Computed values

At the r²SCAN level, Pt4Ag (R-3m) shows a volume-normalized absorption cross section of a small nanosphere in water (400–700 nm) of 14 μm²/μm³ and a volume-normalized absorption cross section of a small nanosphere in water (700–1350 nm) of 2.4 μm²/μm³.

According to r2SCAN+U, knebelite (FeMnSiO4) has an electric field gradient V_zz at Si of 1.49 ×10²¹ V/m² and an EFG asymmetry parameter η at the Si site of 0.98.

At the r²SCAN level, RbBe2B2O4(BO3) (Pmn21) shows a highest electromechanical coupling k² in the thickness-shear mode of 1.2 %, a largest thin-film piezoelectric coefficient e_31,f of 0.35 C/m² and a highest figure of merit for piezoelectric energy harvesting of 2.7 GPa.

At the r2SCAN+U level, In3VF6 (Pnnm) shows a C11 of 28.8 GPa, a C12 of 22.1 GPa, a C13 of 15.1 GPa, a C22 of 48.7 GPa, a C23 of 22.1 GPa and a C33 of 48.9 GPa.

According to r2SCAN+U, UMgCsBr6 (P-31c) has an energy offset ΔE to the next same-spin valence band of 0.00 eV and an E_VBM − E_VBM(opposite spin) of 2.47 eV.

At the r²SCAN level, Hf5Au3 (P4/mmm) shows a bulk modulus B of 145 GPa.

At the HSE level, Cu3AsS4 (P-43m) (+2.4% biaxial strain in the (001) plane, other dimensions held) shows a strain energy per atom of 10.08 meV per atom and a mean in-plane stress (negative in compression) of 3.443 GPa.

According to r²SCAN, PrNa2IO6 (P2_1/c) has an enthalpy of formation of -1.80 eV/atom.

At the r²SCAN level, Cd2PtCa (Pnma) shows an enthalpy of formation of -0.62 eV/atom.

At the r2SCAN with hybrid band edges level, amorphous Ti0.9Al0.1O1.95 on Ga2AsSb (remark: a learned potential made the glass; this method failed its lab check) shows an electron injection barrier of 1.006 eV and a hole injection barrier of 3.342 eV.

At the ωB97X level, ZrPd2O6 (P-31m) shows a calculated minimum direct band gap of 7.785 eV.

At the r²SCAN level, ScY2N3 (Immm) shows a 4d orbital population per Y atom (occupied states) of 1.4, an occupied Y 4d band center relative to the valence band maximum of -2.21 eV, a 3d orbital population per Sc atom (occupied states) of 1.3, an occupied Sc 3d band center relative to the valence band maximum of -2.00 eV, a 2p orbital population per N atom (occupied states) of 4.2 and an occupied N 2p band center relative to the valence band maximum of -1.98 eV.

At the r²SCAN level, Au2PdMg3Sc3 (P-62m) shows a D(E_F) of 0.95 per eV per atom.

According to r²SCAN, Np2CrLi3Se6 (C2/m) has a magnetic moment on the chromium atom of 3.14 μ_B and a magnetic moment on the neptunium atom of 3.69 μ_B.

At the r2SCAN+rVV10 with HSE06 band edges level, I4_1/a strontium molybdate (112)/Pnma yttrium fluoride (101) shows a valence band step from the substrate to the film of 2.15 eV and a conduction band step from the substrate to the film of -2.98 eV.

At the HSE level, 6H-Ir2SmBa3O9 (remark: 4f levels left out) shows a calculated bandgap of 0.00 eV.

At the r2SCAN with HSE06 band edges level, Mg on La's site in LaVO4 (P21/c) (in the growth that favours it most) shows a defect formation energy of the +3 charge state for E_F at the valence band edge of -0.19 eV, a defect formation energy of the +2 charge state for E_F at the valence band edge of 0.23 eV, a defect formation energy of the +1 charge state for E_F at the valence band edge of 1.31 eV, a defect formation energy of the 0 charge state for E_F at the valence band edge of 3.16 eV and a defect formation energy of the -1 charge state for E_F at the valence band edge of 4.24 eV.

According to r2SCAN+rVV10 shifted to the HSE06 gap, C10H10F6O (P-1) has an E_onset (direct absorption, α = 1/μm) of 5.53 eV, a calculated energy difference ΔE (absorption onset minus band gap) of 0.11 eV, an E_onset (direct absorption, α = 10/μm) of 6.02 eV, an absorption coefficient at 589 nm from direct transitions of 0.00 per μm and a limiting efficiency of a 0.5-micrometre-thick solar cell based on the direct absorption spectrum of 0.0 %.

At the r2SCAN+rVV10 with HSE06 band edges level, the As_P defect in CuP10 (P-1) (site 2i at 0.17 0.13 0.01, in the growth that favours it most) shows a formation energy with the Fermi level at midgap of 0.00 eV.

At the r²SCAN level, Ca2Pt4Ge3Bi (P-4m2) shows an imaginary part of the dielectric constant due to interband transitions at 0.5 eV of 71, an imaginary part of the dielectric constant due to interband transitions at 0.75 eV of 40, an imaginary part of the dielectric constant due to interband transitions at 1 eV of 29, an imaginary part of the dielectric constant due to interband transitions at 1.25 eV of 25, an imaginary part of the dielectric constant due to interband transitions at 1.5 eV of 19 and an imaginary part of the dielectric constant due to interband transitions at 2 eV of 11.

At the r2SCAN+U level, CrZn2SbO6 (P2_1/m) shows a conduction-band effective mass of 0.36 m₀.

According to r2SCAN+rVV10, C14H14Fe2O8Se (P-1) has a volume per atom of 10.6 Å^3/atom.

According to r²SCAN, SnIn5Mg6 (Immm) has a plasma energy ħω_p of 8.20 eV, a v_F,rms of 12.7 ×10⁵ m/s, a λ × ρ_0 of 9.77 ×10⁻¹⁶ Ω m², a lowest Drude plasma frequency of 7.50 eV, a plasma frequency along the direction where it is highest of 8.56 eV and a ρ_0λ along the best axis of 9.10 ×10⁻¹⁶ Ω m².

At the r²SCAN level, FePd5As (P4/mmm) (remark: metallic, and in good metals electrons carry most of the heat) shows a K/μ of 2.57, a speed of sound (longitudinal) of 5.04 km/s, a shear sound velocity of 2.55 km/s, an average sound speed v_avg of 2.86 km/s, a θ_D of 343 K and a minimum lattice thermal conductivity κ_min of 0.92 W m-1 K-1.